First-principles data

Crystal; Space group; Case; Theory; Result
Ta4ZnGeC2; P-6m2; -; r²SCAN; "colour CIELAB (L*) 76; colour CIELAB (a*) -4; colour CIELAB (b*) 6; colour CIELAB (C*) 7"
β-iron tetraphosphide; -; interstitial Ni atom; r2SCAN, against HSE06's band edges; "defect's donor level, below the conduction-band bottom 1.40 eV; defect's deepest level, from the nearer band edge 0.33 eV"